Computed values

KCo3Se3 (Immm)
functional: r2SCAN
remark: the magnetic order is undecided
magnetic moment: 0.00 μB/formula unit

Cd<sub>2</sub>HgSe<sub>2</sub>S (Cmc2<sub>1</sub>, #36)
functional: r²SCAN+rVV10
magnetic moment: 0.00 μB per formula unit

InVF<sub>3</sub> (Pm-3m, #221)
functional: PBE0
total spin moment: 0.00 μB/formula unit

CdGeAsP (I2<sub>1</sub>2<sub>1</sub>2<sub>1</sub>, #24)
functional: r2SCAN
total magnetic moment: 0.00 μB per formula unit

MnPtAs (F-43m)
functional: PBE
total spin moment: 4.02 μB/formula unit

PdFeMn (Cm, #8)
functional: vdW-DF
total magnetic moment: 0.00 μB/formula unit

Ni<sub>4</sub>Sr<sub>3</sub>Li<sub>3</sub>N<sub>4</sub> (Immm, #71)
functional: r2SCAN
remark: the magnetic order is undecided
total magnetic moment: 0.58 μB per formula unit

Sn<sub>2</sub>SbO<sub>6</sub> (P3, #143)
functional: r²SCAN+rVV10
magnetic moment: 0.00 μB per formula unit